## CaPt2Ge2 (P4/nmm), (100) surface, ending in CaPt2Ge2 over CaPt2Ge2
r2SCAN meta-GGA results
surface relaxation Δz of the outer Ge atoms (relative to the slab center, outward positive): 0.13 Å
surface relaxation Δz of the outer Ca atoms (relative to the slab center, outward positive): -0.20 Å

## RhSb (Pnma), (001) surface, ending in Sb over Rh
r2SCAN meta-GGA results
surface relaxation Δz of the outer Sb atoms (relative to the slab center, outward positive): 0.07 Å